Within r2SCAN meta-GGA, monoclinic Mg2Ge3O8 [C2/m] is found to have an average linear TEC at T = 1000 K of 8.8 10⁻⁶/K. 3R-niobium(IV) sulfide was studied in r2SCAN+rVV10, where its average linear TEC at T = 100 K equals 5.2 10⁻⁶/K, its average linear TEC at T = 200 K equals 7.7 10⁻⁶/K, its average linear TEC at T = 300 K equals 8.5 10⁻⁶/K, its average linear TEC at T = 400 K equals 8.7 10⁻⁶/K, its average linear TEC at T = 500 K equals 8.8 10⁻⁶/K and its average linear TEC at T = 700 K equals 8.8 10⁻⁶/K. Within r2SCAN meta-GGA, zinc-blende BeS [F-43m] is found to have an average linear TEC at T = 1000 K of 9.7 10⁻⁶/K and an average linear TEC at T = 1300 K of 9.9 10⁻⁶/K. monoclinic Cu2SiS3 was studied in r2SCAN meta-GGA, where its average linear TEC at T = 100 K equals 5.6 10⁻⁶/K, its average linear TEC at T = 200 K equals 9.6 10⁻⁶/K, its average linear TEC at T = 300 K equals 11.1 10⁻⁶/K, its average linear TEC at T = 400 K equals 11.7 10⁻⁶/K, its average linear TEC at T = 500 K equals 12.0 10⁻⁶/K and its average linear TEC at T = 700 K equals 12.3 10⁻⁶/K.